Q: What does r2SCAN+rVV10 with HSE06 band edges give for vanadium-site silicon in AgVO₃·H₂O (Pnma) (remark: further charges may be stable)?
A: The E(−/0) - E_VBM is 1.34 eV and the E_CBM - E(−/0) is 1.99 eV.

Q: What does HSE06 give for Mg on Ga's site in CuGaTeSe (Cc)?
A: The E(−/0) - E_VBM is 0.04 eV and the E_CBM - E(−/0) is 1.32 eV.

Task: estimate the r2SCAN with HSE06 band edges result for Mn on Zn's site in K2Zn(H2P2O7)2·2H2O (P-1).
Answer: E(+/2+) - E_VBM 1.62 eV, E_CBM - E(+/2+) 5.51 eV, E(0/+) - E_VBM 2.76 eV and E_CBM - E(0/+) 4.38 eV

Q: What does HSE06 give for the bismuth self-interstitial in LuBiO₃ (lutetium bismuth oxide) (Pnma) (remark: further charges may be stable)?
A: The E(3+/5+) - E_VBM is 0.44 eV, the E_CBM - E(3+/5+) is 3.52 eV, the E(+/3+) - E_VBM is 1.74 eV and the E_CBM - E(+/3+) is 2.22 eV.

Task: estimate the HSE06 result for hafnium-site titanium adjacent to hafnium-site aluminum in HfO₂ (hafnium oxide) (Pca2₁).
Answer: E(−/0) - E_VBM 1.02 eV, E_CBM - E(−/0) 5.06 eV, E(2−/−) - E_VBM 4.02 eV, E_CBM - E(2−/−) 2.06 eV, E(3−/2−) - E_VBM 5.31 eV and E_CBM - E(3−/2−) 0.77 eV

Task: estimate the HSE06 result for Si on Sn's site in rutile SnO2 (P42/mnm).
Answer: E(+/2+) - E_VBM 0.15 eV, E_CBM - E(+/2+) 2.69 eV, E(0/+) - E_VBM 0.49 eV and E_CBM - E(0/+) 2.35 eV

Q: What does r2SCAN with HSE06 band edges give for Er on Sr's site in SrGa2Si2O8 (P21/c) (remark: 4f levels left out)?
A: The E(0/+) - E_VBM is 5.03 eV and the E_CBM - E(0/+) is 0.93 eV.

Task: estimate the HSE06 result for a vacant nitrogen site adjacent to nitrogen-site carbon in sinoite (N₂OSi₂) (remark: C_N–v_N(+1) can rearrange into a lower defect; C_N–v_N(0) can rearrange into a lower defect; C_N–v_N can rearrange into a lower defect).
Answer: E(0/+) - E_VBM 1.56 eV and E_CBM - E(0/+) 5.05 eV

Q: What does HSE06 give for strontium-site yttrium in AsLaSeSr (R3m)?
A: The E(0/+) - E_VBM is 1.35 eV and the E_CBM - E(0/+) is 0.02 eV.

Task: estimate the PBE0 result for germanium-site aluminum in alpha-quartz GeO₂.
Answer: E(0/+) - E_VBM 0.91 eV and E(−/0) - E_VBM 1.84 eV

Task: estimate the r2SCAN with HSE06 band edges result for calcium-site lithium in grossular garnet Al₂Ca₃O₁₂Si₃ (remark: further charges may be stable).
Answer: E(−/0) - E_VBM 1.76 eV and E_CBM - E(−/0) 5.31 eV

Q: What does HSE06 give for interstitial H in BaSe3 (P-421m) (remark: further charges may be stable)?
A: The E(−/+) - E_VBM is 1.06 eV and the E_CBM - E(−/+) is 0.86 eV.

Task: estimate the r2SCAN with HSE06 band edges result for interstitial hydrogen in Sr₂CaO₃ (strontium calcium oxide) (P-3m1).
Answer: E(−/+) - E_VBM 3.47 eV and E_CBM - E(−/+) 1.40 eV

Task: estimate the HSE06 result for oxygen-site chlorine in C₁₈H₁₅CrNO₃ (P-1) (site 2i at 0.41 0.1 0.03).
Answer: E(0/+) - E_VBM 1.63 eV, E_CBM - E(0/+) 2.35 eV, E(−/0) - E_VBM 3.63 eV and E_CBM - E(−/0) 0.35 eV

Q: What does HSE06 give for S on P's site in SrSi7P10 (P1) (site 1a at 0.55 0.16 0.91)?
A: The E(0/+) - E_VBM is 1.34 eV and the E_CBM - E(0/+) is 0.02 eV.

Q: What does r2SCAN with HSE06 band edges give for oxygen-site fluorine in O₁₇P₆Sr₂ (P2₁) (site 2a at 0.23 0.98 0.04)?
A: The E(−/+) - E_VBM is 4.23 eV and the E_CBM - E(−/+) is 3.25 eV.